1. ordered AlP0.5As0.5 [#160]: PET-OMat-S+D3(BJ) (machine-learned potential) unit cell volume (hexagonal axes) 257.6 Å³, number of atoms in the cell 12
2. ScAuGe [P63mc]: DFT (r2SCAN) unit cell volume 111.9 Å³, number of atoms in the cell 6, volume per atom 18.65 Å³
3. B2 AuMn: MS2 (remark: not the ground state) unit cell volume (2 atoms) 32.41 Å³, volume per atom 16.21 Å³
4. La2NiPd [P4/mmm]: PET-OMat-S (machine-learned potential) unit cell volume (Z = 1) 94.22 Å³
5. BiTlF6 [#148]: DFT (r2SCAN) unit cell volume (hexagonal axes) 408.8 Å³, number of formula units Z 3
6. HgZnSe2 [#186]: DFT (r2SCAN) unit cell volume 207.7 Å³, number of formula units Z 2, volume per atom 25.96 Å³
7. CsBiF6 [R-3]: DFT (PBE) unit cell volume (hexagonal axes, 24 atoms) 498.9 Å³
8. Fe3Co3Pt2 [Pmm2]: MACE-MPA-0 (machine-learned potential) unit cell volume 101.4 Å³, number of atoms in the cell 8
9. HfNb2CrC4 [#160]: PET-OMat-S (machine-learned potential) unit cell volume (hexagonal axes, 24 atoms) 264.2 Å³, volume per atom 11.01 Å³
10. EuMg3(BF4)8 [#12]: r²SCAN+rVV10 unit cell volume 983.0 Å³, number of atoms in the cell 88, volume per atom 11.17 Å³
11. Y3Co2Sn3 [#12]: MACE-MPA-0 (machine-learned potential) unit cell volume (Z = 2) 358.9 Å³
12. LaZn3 [#59]: DFT (r2SCAN) unit cell volume (8 atoms) 166.0 Å³
13. Ba4SeSH4 [#65]: vdW-DF3-opt2 unit cell volume 463.0 Å³, number of atoms in the cell 20, volume per atom 23.15 Å³
14. Fe9Mo3Co2 [#38]: DFT (r2SCAN) (remark: doubtful) unit cell volume 348.1 Å³, number of formula units Z 2, volume per atom 12.43 Å³
15. NiW2O7 [#62]: r²SCAN+U+rVV10 unit cell volume 451.6 Å³, number of atoms in the cell 40, volume per atom 11.29 Å³
16. KAlHfTiO6 [#216]: DFT (PBEsol) unit cell volume 495.8 Å³, number of formula units Z 4